DFT results

Within r²SCAN+rVV10, Cu (100) deposited on Ca3Ti2O7 (100) is found to have a shortest distance across of 2.03 Å and an interface dipole of 2.50 eV.

CoGa3 (001) deposited on ZnTe (100) was studied in r²SCAN+rVV10, where its shortest distance across equals 2.37 Å and its interface dipole equals -1.16 eV.

Nb3Al2C (110) deposited on KTaO3 (110) was studied in r²SCAN+rVV10, where its shortest distance across equals 1.81 Å and its interface dipole equals -0.0188 eV.

Nb (110) deposited on Bi2GeTe4 (0001) was studied in r²SCAN+rVV10, where its shortest distance across equals 2.73 Å and its interface dipole equals 0.168 eV.

Au (100) deposited on Te2SO7 (010) was studied in r²SCAN+rVV10, where its shortest distance across equals 2.85 Å and its interface dipole equals 0.363 eV.

Co2FeSi (110) deposited on cubic Pr2O3 (110) was studied in r²SCAN+rVV10, where its shortest distance across equals 1.87 Å and its interface dipole equals 2.33 eV.

Within r²SCAN+rVV10, InGaO3 (0001) deposited on Sr3P4 (100) is found to have a shortest distance across of 2.26 Å.

Cr (100) deposited on Zn2SnO4 (010) [spinel (110)] was studied in r²SCAN+rVV10, where its shortest distance across equals 1.92 Å and its interface dipole equals -0.29 eV.